First-principles data

When intermetallic CaCu4Zn2 (I4/mmm) is calculated with PET-OMat-S (machine-learned potential), the unit-cell volume is 210.6 Å³, the number of formula units Z is 2 and the volume per atom is 15.04 Å³.
We ran MS1 on AgRhTe2 (silver rhodium telluride) (R-3m) and found that its unit-cell volume (hexagonal axes, Z = 3) is 325.0 Å³.